{"compound": "Sb3Se2", "space_group": "P-421m", "method": "GGA-PBEsol", "unit cell volume (10 atoms) [Å³]": 287.0}
{"compound": "AuPd3In4", "space_group": "#156", "method": "PET-OMat-S (machine-learned potential)", "cell volume [Å³]": 161.1, "number of atoms in the cell": 8}
{"compound": "HfVSi2", "space_group": "Pmmm", "method": "GGA-PBE", "cell volume V (4 atoms) [Å³]": 61.29}
{"compound": "MnP-type chromium(III) phosphide", "method": "SevenNet-0 (machine-learned potential)", "conventional cell volume [Å³]": 97.51, "number of atoms in the cell": 8}